| formula | space group | method | remark | result |
|---|---|---|---|---|
| Fr$_{2}$RbRuF$_{6}$ | Fm-3m, cubic | r²SCAN | - | conventional cell volume (Z = 4) 820.8 Å³ |
| La$_{2}$DyAl | P4/mmm, tetragonal | r²SCAN | - | volume of the conventional unit cell 118.0 Å³; number of atoms in the cell 4 |
| Nb$_{3}$Ag | Fm-3m, cubic | WC | - | unit-cell volume 278.9 Å³; number of atoms in the cell 16; volume per atom 17.43 Å³ |
| K$_{3}$Br$_{2}$Cl | Cmcm, orthorhombic | SevenNet-l3i5 (machine-learned potential) | - | conventional cell volume (Z = 4) 878.8 Å³; volume per atom 36.62 Å³ |
| B2 MgAu | Pm-3m | PET-OMAD-S (machine-learned potential) | - | unit-cell volume (2 atoms) 34.46 Å³; volume per atom 17.23 Å³ |
| LiTaSi$_{2}$O$_{7}$ | P2$_{1}$, monoclinic | r²SCAN | - | volume of the conventional unit cell 278.3 Å³; number of formula units Z 2 |
| InGaBi$_{2}$ | P3m1, trigonal | PET-OMat-S (machine-learned potential) | - | unit-cell volume 148.7 Å³; number of formula units Z 1 |
| BiRuFe$_{2}$O$_{6}$ | R3, rhombohedral | GGA-PBE | not the ground state | unit cell volume (hexagonal axes) 361.5 Å³; number of formula units Z 3 |